First-principles data

GGA-PBE run on IrPt2Si4Ti (space group Pm) finished: unit cell volume (Z = 1) = 122.3 Å³
r²SCAN run on Cs2O5SiTi (space group C2/m) finished: unit cell volume = 729.4 Å³, number of atoms in the cell = 36
DFT-LDA run on CdHfO3 (space group R3c) finished: unit cell volume (hexagonal axes, Z = 6) = 368.4 Å³, volume per atom = 12.28 Å³
HSE run on Ga2PbSe2Te2 (space group Cccm) finished: unit cell volume = 832.6 Å³, number of atoms in the cell = 28, volume per atom = 29.74 Å³
r2SCAN+U run on Ca2FeO6Rh (space group P-1) finished: unit cell volume (20 atoms) = 226.0 Å³
GGA-PBEsol run on Ba2Mg3O2Sb2 (space group I4/mmm) finished: unit cell volume (Z = 2) = 400.6 Å³, volume per atom = 22.25 Å³
GFN1-xTB (tight binding) run on C3Si2 (space group R3m) finished: unit cell volume (hexagonal axes, Z = 6) = 312.9 Å³
r2SCAN+U run on F13Mo2Na5 (space group C2/m) finished: unit cell volume = 511.6 Å³, number of atoms in the cell = 40
r²SCAN run on NiPaSn (space group F-43m) finished: unit cell volume (12 atoms) = 262.2 Å³
PET-OMat-S (machine-learned potential) run on AlGa4InN6 (space group Cm) finished: unit cell volume = 293.4 Å³, number of formula units Z = 2, volume per atom = 12.23 Å³
MS1 run on Cd2Mg2SSe3 (space group P3m1) finished: unit cell volume = 215.8 Å³, number of formula units Z = 1
AM05 run on As2B2In2PSb (space group Pm) finished: unit cell volume = 163.9 Å³, number of formula units Z = 1
PET-OMat-S (machine-learned potential) run on Cd2S3SeZn2 (space group P3m1) finished: unit cell volume = 191.7 Å³, number of formula units Z = 1, volume per atom = 23.96 Å³
rev-vdW-DF2 run on O8RhSSe (space group Cm) finished: unit cell volume (Z = 2) = 301.4 Å³, volume per atom = 13.70 Å³
r²SCAN run on Fe2PtCu (space group Cmmm) finished: unit cell volume (Z = 2) = 103.8 Å³, volume per atom = 12.98 Å³
r²SCAN run on ClCs2I3Mg (space group Immm) finished: unit cell volume (14 atoms) = 587.1 Å³